Simulation summary

## rhombohedral Cs4Y3NpSe8 in R-3m, 237Np Mössbauer spectrum
r2SCAN+rVV10 results
isomer shift against NpAl2 (Np): 23 mm/s

## tetragonal LaNpSn6 in P4/mmm, 237Np Mössbauer spectrum
r2SCAN results
isomer shift against NpAl2 (Np): 21 mm/s